First-principles data

Y3Zr3IrTe2 (P-62m); r²SCAN; Y 4d projected DOS at the Fermi level (states/eV per Y atom) 0.72; Zr 4d projected DOS at the Fermi level (states/eV per Zr atom) 1.23; Ir 5d projected DOS at the Fermi level (states/eV per Ir atom) 0.36; Te 5s projected DOS at the Fermi level (states/eV per Te atom) 0.004; Te 5p projected DOS at the Fermi level (states/eV per Te atom) 0.060
PdSiSe3 (C2/m), at 300 K; r²SCAN+rVV10; median v_g (heat carriers, highest-κ direction) 2.2 km s⁻¹; median τ of heat-carrying phonons along the κ_max direction 17 ps
monoclinic CoMnS3 (P2_1/m, No. 11); PBEsol; ΔH_f -0.60 eV per atom
CaCu2In5 (Immm); r²SCAN; ε_1 at 633 nm -21; ε_2 at 633 nm 32